DFT results

Crystal, Symmetry, Method, Remark, Result
ordered In0.2Ga0.8P0.8Sb0.2, "R3m, no. 160", r²SCAN, -, cell volume V (hexagonal axes) 688.2 Å³; number of atoms in the cell 30
Fe3Co4Ge, Im-3m, GGA-PBE, -, conventional cell volume (Z = 2) 186.6 Å³
Ba2ScSbO6, Fm-3m, r²SCAN, -, unit cell volume 556.4 Å³; number of atoms in the cell 40
NbO, "P-6m2, no. 187", GGA-PBEsol, -, conventional cell volume 21.82 Å³; number of formula units Z 1
PdPtGeSi, "P4mm, no. 99", GGA-PBEsol, -, volume of the conventional unit cell 59.62 Å³; number of atoms in the cell 4; volume per atom 14.91 Å³
GaNaTe2, "I-42d, no. 122", r²SCAN+rVV10, -, cell volume (16 atoms) 526.2 Å³
Ge2Se3S, "P42/nmc, no. 137", r²SCAN+rVV10, -, unit-cell volume 604.6 Å³; number of formula units Z 4
Sn2Be2As3P, "C2, no. 5", r²SCAN+rVV10, -, unit cell volume 342.4 Å³; number of formula units Z 2; volume per atom 21.40 Å³
Ni8Zr5Ti3, I4/mmm, PET-MAD-S 1.6 (machine-learned potential), -, unit cell volume 488.6 Å³; number of atoms in the cell 32; volume per atom 15.27 Å³
ZnMgCdSSe2, "Cc, no. 9", GGA-PBEsol, -, conventional cell volume (24 atoms) 582.3 Å³
Ag4C2N3F3, "P-62m, no. 189", vdW-DF2, doubtful: it relaxed to a cell whose proportions differ from the given one's by over 8%, cell volume V (Z = 1) 191.2 Å³
SnPdTe3Se, P3m1, r²SCAN, -, unit cell volume (6 atoms) 162.3 Å³